First-principles data

According to DFT (r2SCAN), Sc2VMoC4 (P63/mmc) has a cell volume (16 atoms) of 174.2 Å³.

According to DFT (PBEsol), ordered Mg₀.₅Cd₀.₂₅Zn₀.₂₅S (P3m1) has a unit-cell volume of 177.9 Å³ and a number of atoms in the cell of 8.

According to r2SCAN+U, V₃O₅F (P-1) has a cell volume V (Z = 2) of 183.8 Å³.

At the TM level, CaMg₄Ge₃ (calcium magnesium germanide) (P4/mmm) shows a volume of the unit cell of 171.0 Å³ and a number of atoms in the cell of 8.

According to r2SCAN+U, LiAuF₄ (lithium gold fluoride) (Fddd) has a conventional cell volume (48 atoms) of 660.5 Å³.

At the DFT (PBE) level, Cr (Im-3m) (remark: doubtful) shows a unit-cell volume of 23.02 Å³ and a number of atoms in the cell of 2.

According to DFT (r2SCAN), SrCa₇V₈O₁₆ (strontium calcium vanadium oxide) (C2) has a volume of the unit cell of 745.0 Å³ and a number of formula units Z of 2.

According to DFT (PBE), Y₃In₃AlGaN₈ (Cm) has a cell volume V of 413.8 Å³ and a number of atoms in the cell of 32.

At the DFT (r2SCAN) level, GdBeAlO₄ (gadolinium beryllium aluminum oxide) (Pnma) shows a unit-cell volume of 299.9 Å³ and a number of atoms in the cell of 28.

At the r2SCAN+rVV10 level, Cs₂MgIr₈Al₅Ge₂ (I4/mmm) shows a unit cell volume (Z = 2) of 644.4 Å³.

According to DFT (PBE), NaTl-type LiZn has a unit cell volume (Z = 8) of 234.1 Å³.

According to DFT (r2SCAN), Mn₂Pd₄GaSb (manganese palladium gallium antimonide) (R-3m) has a unit cell volume (hexagonal axes) of 376.1 Å³ and a number of atoms in the cell of 24.

According to r2SCAN+rVV10, TlCaBr₃ (thallium calcium bromide) (Cmcm) has a unit-cell volume of 635.6 Å³, a number of atoms in the cell of 20 and a volume per atom of 31.78 Å³.

According to r2SCAN+rVV10, BaCaGeSe₄ (P2₁/m) has a volume of the unit cell of 397.2 Å³ and a number of atoms in the cell of 14.

At the hybrid DFT (HSE06) level, intermetallic YZrBi (P4/nmm) shows a cell volume of 158.6 Å³ and a number of atoms in the cell of 6.

According to DFT (r2SCAN), Hf2CoSi2 (C2/m) has a unit cell volume of 306.1 Å³ and a number of formula units Z of 4.